Ga2HfPt4Sc (space group #187) | DFT (r2SCAN) | unit-cell volume: 136.3 Å³ | number of formula units Z: 1
Ge3Pb (space group #115) | DFT (r2SCAN) | volume of the conventional unit cell (4 atoms): 108.5 Å³
C4Hf4MoN2Nb (space group #5) | DFT (PBEsol) | conventional cell volume: 272.9 Å³ | number of formula units Z: 2
calcite (CCaO3) | optB88-vdW | unit cell volume (hexagonal axes, 30 atoms): 370.8 Å³ | volume per atom: 12.36 Å³
CsLiS2Zn (space group #119) | DFT (PBEsol) | unit-cell volume: 222.1 Å³ | number of formula units Z: 2
Ag2Ba2S2Se (space group #12) | DFT (r2SCAN) | unit cell volume (14 atoms): 400.1 Å³ | volume per atom: 28.58 Å³
AuHfIrSn (space group #119) | DFT (r2SCAN) | unit-cell volume: 145.6 Å³ | number of atoms in the cell: 8 | volume per atom: 18.19 Å³
O6SnSrTi2 (space group #123) | MACE-MPA-0 (machine-learned potential) | unit cell volume (10 atoms): 122.7 Å³ | volume per atom: 12.27 Å³
Ba3MoO9W (space group #161) | DFT (r2SCAN) | conventional cell volume (hexagonal axes, Z = 6): 1246 Å³
Be2H2O12S3 (space group #5) | DFT (PBE) | unit cell volume (Z = 2): 464.4 Å³ | volume per atom: 12.22 Å³
OsOI2 (space group Immm) | r2SCAN+rVV10 | unit-cell volume (Z = 2): 197.0 Å³
BiNaS2 (space group #166) | r2SCAN+rVV10 | unit cell volume (hexagonal axes): 281.8 Å³ | number of formula units Z: 3 | volume per atom: 23.48 Å³
AlC2NbW2 (space group #194) | SevenNet-l3i5 (machine-learned potential) | unit-cell volume (Z = 2): 154.2 Å³ | volume per atom: 12.85 Å³
Fe3Ga2Mn3 (space group #47) | MACE-MPA-0 (machine-learned potential) | volume of the conventional unit cell (Z = 1): 100.9 Å³
NiPd3O4 (space group Fmmm) | DFT (r2SCAN) | cell volume: 378.2 Å³ | number of atoms in the cell: 32
Ba2BiInSe5 (space group #36) | r2SCAN+rVV10 | unit cell volume: 1096 Å³ | number of atoms in the cell: 36 | volume per atom: 30.45 Å³
CMgNb2 (space group #8) | PET-OMAD-S (machine-learned potential) | unit cell volume: 124.5 Å³ | number of atoms in the cell: 8
RuO2 (space group P42/mnm) | DFT (PBEsol) | conventional cell volume: 61.67 Å³ | number of atoms in the cell: 6 | volume per atom: 10.28 Å³
wurtzite InAs (space group P63mc) | DFT-LDA | unit-cell volume (4 atoms): 108.7 Å³
SrTiO3 (space group R3m) | MACE-MPA-0 (machine-learned potential) | unit cell volume (hexagonal axes, Z = 3): 185.6 Å³ | volume per atom: 12.37 Å³
TiVCN (space group R3m) | PET-OMat-S (machine-learned potential) | unit cell volume (hexagonal axes, 12 atoms): 112.8 Å³
Eu2Au4ZnGaIn2 (space group C222) | HISS | unit cell volume: 462.7 Å³ | number of formula units Z: 2
As2Se3 (space group #12) | r2SCAN+rVV10 | volume of the unit cell (Z = 4): 483.6 Å³
HfIrRhSn (space group #119) | PET-OMAD-S (machine-learned potential) | unit-cell volume: 132.3 Å³ | number of formula units Z: 2